Computed values

| Formula | Space group | Case | Method | Remark | Result |
|---|---|---|---|---|---|
| P10Zn7 | Fdd2 | electrons | r2SCAN + spin-orbit coupling | - | absolute Seebeck coefficient S(T = 300 K) at doping level N = 1e+18 cm⁻³ -483 μV K⁻¹; absolute Seebeck coefficient S(T = 300 K) at doping level N = 1e+19 cm⁻³ -290 μV K⁻¹; absolute Seebeck coefficient S(T = 300 K) at doping level N = 1e+20 cm⁻³ -131 μV K⁻¹ |
| Co2Ge4Tm3 | C2/m | - | r2SCAN | - | number of electrons in occupied 5d states per Tm atom 2.2; occupied Tm 5d band centre relative to EF -2.86 eV; number of electrons in occupied 3d states per Co atom 7.9; occupied Co 3d band centre relative to EF -2.08 eV; number of electrons in occupied 4s states per Ge atom 1.3; occupied Ge 4s band centre relative to EF -9.11 eV |
| Ca2Ni2Rh | Immm | - | r2SCAN | - | temperature coefficient of resistivity at 300 K 0.36 % per K; volume resistivity at 77 K 2.2 μΩ·cm; lowest 8 nm nanowire resistivity among the three axes at 300 K 20 μΩ·cm; current-weighted electron mean free path at 300 K 17 nm; Drude scattering time τ at 300 K 29 fs; electronic thermal conductivity from the Wiedemann–Franz law at 300 K 53 W/m·K |
| MoS2SeTeW | P3m1 | 300 K | r2SCAN+rVV10 | - | median speed of the phonons responsible for heat conduction along the hardest heat-flow direction 1.3 km s⁻¹; median relaxation time of heat-carrying phonons along the lowest-κ direction 140 ps |
| SrCaIrO6 | P-31c | - | r2SCAN | - | number of electrons in occupied 5d states per Ir atom 5.6; occupied Ir 5d band centre relative to EF -6.49 eV; number of electrons in occupied 2p states per O atom 4.9; occupied O 2p band centre relative to EF -2.61 eV |
| CuPt2Rh | Cmmm | - | r2SCAN | - | worst-axis resistivity scaling figure of merit ρ0 × λ 6.78 ×10⁻¹⁶ Ω m² |
| AlAu6Cu | I4/mmm | - | r2SCAN | metallic, and in good metals electrons carry most of the heat | ratio of bulk modulus to shear modulus 5.45; compressional wave velocity 3.41 km s⁻¹; sound velocity vT (shear mode) 1.31 km s⁻¹; mean sound speed 1.49 km s⁻¹; ΘD 174 K; minimum lattice thermal conductivity 0.52 W/m·K |
| orthorhombic perovskite bismuth indate | Pna2_1 | bismuth-on-indium antisite | r2SCAN with HSE06 band edges | further charges may be stable | E_ZPL (electron capture, initial charge +2) 2.71 eV; relaxation energy E_rel (electron capture, initial charge +2) 1.03 eV; average phonon energy for electron capture in charge state +2 66 meV; Huang–Rhys factor (lower bound) for electron capture in the +2 charge state 15.6; peak emission energy Eem for electron capture at charge +2 (if radiative) 1.69 eV |
| F3O5V3 | Cc | (010) surface plane, outermost layer F, subsurface F and 2 O | r2SCAN+U | - | site-projected magnetic moment of the outermost V atoms 0.08 Bohr magnetons |
| AgAs3Ge2 | Cc | 600 K | r2SCAN | - | cubic force at classical thermal amplitudes (% of harmonic) 26; four-phonon scattering as a percentage of all scattering of heat-carrying phonons 21 |
| Ca2GaIrO6 | C2/m | - | HSE06 | - | optical permittivity ε_opt 5.65; index of refraction 2.38; refractive index anisotropy (Δn) 0.054; R (below Eg) 0.166; αe 16.3 Å³ per formula unit |
| B3 BeTe(100)/orthorhombic Ag2O3(010) stack | - | - | r2SCAN+rVV10 | - | interface separation energy 4.54 J m⁻²; smallest cross-interface atomic separation 1.43 angstrom; interfacial dipole 0.187 eV |